Computed values

PBEsol run on BeHgS2 (space group R3m) finished: lowest Γ-point phonon frequency excluding acoustic modes (imaginary reported as negative) = 56.94 cm⁻¹, mean linear thermal expansivity at 300 K = 6.452 ppm/°C, basal-plane linear expansion coefficient α_⊥ at 300 K = 9.787 ppm/°C, c-axis coefficient of thermal expansion (CTE) at 300 K = -0.217 ppm/°C, Grüneisen parameter at 300 K = 0.700, constant-pressure heat capacity at 300 K = 86.48 J/(mol K)
r²SCAN+U, harmonic run on Ti3O4 (space group Pnma) finished: ratio of upper to lower edge of the lowest phonon band gap (r2SCAN+U, 1 if no gap) = 1.02, phonon zero-point energy E_ZP from r2SCAN with a Hubbard U correction = 73.0 meV/atom, vibrational entropy at 298 K (r2SCAN+U) = 100.8 J/(mol K), C_V/V (r2SCAN+U, harmonic, T = 298 K) = 3.21 MJ/(m³·K)